First-principles data

- trigonal SrMnSeO6 (space group P312, #149), for T = 600 K: r2SCAN+U frequency below which phonons contribute 50% of κL 88 cm⁻¹, frequency below which phonons contribute 90% of κL 348 cm⁻¹
- monoclinic Ba2AsP (space group Cm, #8), for T = 600 K: r2SCAN+rVV10 frequency below which phonons contribute 50% of κL 42 cm⁻¹, frequency below which phonons contribute 90% of κL 98 cm⁻¹